| Crystal | Symmetry | Case | Functional | Result |
|---|---|---|---|---|
| Rb3LiMn2Cl8 | P-3m1 | - | r2SCAN+U+rVV10 | nearest neighbours (Mn–Cl) 2.30 Å; nearest neighbours (Li–Cl) 2.55 Å; nearest neighbours (Rb–Cl) 3.10 Å |
| TaWSi2As2 | P4mm | - | PET-OMAD-S (machine-learned potential) | bulk modulus 167 GPa |
| SnScTe3 | P2_1/m | - | r2SCAN+rVV10 | states at the Fermi level per eV per atom of its element (Sc 3d) 0.25; states at the Fermi level per eV per atom of its element (Sn 5s) 0.31; states at the Fermi level per eV per atom of its element (Sn 5p) 0.18; states at the Fermi level per eV per atom of its element (Te 5s) 0.006; states at the Fermi level per eV per atom of its element (Te 5p) 0.32 |
| Nb2BaLi2O7 | C2/m | - | DFT-r2SCAN | hole mass (along b) 2.1 m_e; hole mass (along a) 2.2 m_e; hole mass (normal to the ab plane) 13 m_e |
| BiZn2VO6 | P-1 | N on O's site, site 2i at 0.44 0.62 0.19 | r2SCAN with HSE06 band edges | zero phonon line (electron capture at charge 0) 2.78 eV; relaxation energy (electron capture at charge 0) 0.80 eV; mean phonon energy (electron capture at charge 0) 71 meV; lower bound on the Huang Rhys factor (electron capture at charge 0) 11.2; classical barrier to nonradiative capture (electron capture at charge 0) 1.24 eV; emission peak if radiative (electron capture at charge 0) 1.98 eV |
| SrMoO4(001)/CaZnF4(001) junction | - | - | r2SCAN+rVV10 with HSE06 band edges | valence offset (film less substrate) 1.74 eV; conduction offset (film less substrate) -0.90 eV |
| Ta2Nb8Rh | C2/m | - | DFT-r2SCAN | states at Fermi level with spin-orbit coupling 0.96 per eV per atom; cohesive energy with spin-orbit coupling 6.57 eV/atom |
| Hf2ScBiO8 | P2 | - | DFT-PBEsol | bulk modulus 143 GPa |
| Ta6Ca3O11 | P-3m1 | - | DFT-HSE06 | computed least direct gap 1.80 eV |
| trigonal La2O3(0001) grown on La2SiO5(100) | - | - | r2SCAN+rVV10 | work of separation 1.08 J/m²; shortest distance across 2.34 Å; interface dipole 1.08 eV |
| ordered In0.75Al0.25Sb | P-43m | T = 300 K | r2SCAN+rVV10 | lattice thermal conductivity 12 W/(m K); isotopically pure lattice thermal conductivity 12 W/(m K); lattice thermal conductivity in 100 nm grains 4.6 W/(m K); lattice thermal diffusivity 10 mm²/s; isochoric heat capacity 1.19 MJ/(m³ K); heat capacity weighted anharmonic linewidth percent of frequency 0.75 |
| VCoB3 | Cmcm | (151) surface, no spin | DFT-r2SCAN | surface energy 2.74 J/m2 |